LDA gives K2RuO2F [P-3m1, #164] a magnetic moment per formula unit of 0.36 μB.

r2SCAN gives gadolinium copper gold germanide (Gd2CuAuGe2) [Pmn21, #31] a magnetic moment per formula unit of 0.00 μB.

r2SCAN predicts that sodium tantalum nitride (Na5Ta12N20) [C2/m, #12] has a magnetic moment per formula unit of 0.00 μB.

r2SCAN gives SrCaMgTeO6 [Pc, #7] a magnetic moment per formula unit of 0.00 μB.

r²SCAN+rVV10 gives niobium cobalt phosphide (NbCo2P3) [P-6m2, #187] a magnetic moment per formula unit of 0.00 μB.

r2SCAN predicts that KPb2BiSe2S2 [R-3m, #166] has a magnetic moment per formula unit of 0.00 μB.

r²SCAN+rVV10 predicts that cesium scandium selenide (CsScSe2) [P63/mmc, #194] has a magnetic moment per formula unit of 0.00 μB.

r²SCAN+U gives barium lead copper oxide (Ba7PbCu24O32) [Fmmm, #69] a magnetic moment per formula unit of 0.00 μB.

r²SCANh predicts that SrCuTeF [P4/nmm, #129] has a magnetic moment per formula unit of 0.00 μB.

PBEsol gives scandium nickel germanide (Sc2NiGe) [P21/m, #11] a magnetic moment per formula unit of 0.00 μB.

r2SCAN gives ThZr2GeO8 [C2] a magnetic moment per formula unit of 0.00 μB.

r2SCAN gives ScV2SbO6 [R3, #146] a magnetic moment per formula unit of 0.00 μB.